Simulation summary

MnF<sub>3</sub> (P312) by r²SCAN+U => unit cell volume 95.28 Å³, number of formula units Z 2
ScAg<sub>5</sub>As (P4/mmm) by SevenNet-l3i5 (machine-learned potential) => cell volume V 139.6 Å³, number of atoms in the cell 7
YAl<sub>3</sub>O<sub>6</sub> (R-3) by r²SCAN => volume of the conventional unit cell (hexagonal axes, 30 atoms) 314.4 Å³
BaSrIn (Pnma) by r²SCAN => cell volume V 504.6 Å³, number of atoms in the cell 12
YCd<sub>2</sub>SbO<sub>6</sub> (R3) by r²SCAN+D3(BJ) => cell volume (hexagonal axes) 391.3 Å³, number of atoms in the cell 30, volume per atom 13.04 Å³
GeSiS<sub>2</sub>Se<sub>2</sub> (C2) by PET-OMat-S (machine-learned potential) (remark: doubtful: it relaxed to a cell whose proportions differ from the given one's by over 8%) => cell volume V 320.6 Å³, number of formula units Z 2
NiAs-type PtSn (P6<sub>3</sub>/mmc) by PBEsol => volume of the conventional unit cell (4 atoms) 80.08 Å³
rock-salt ZrN by PBE => volume of the unit cell 97.04 Å³, number of atoms in the cell 8, volume per atom 12.13 Å³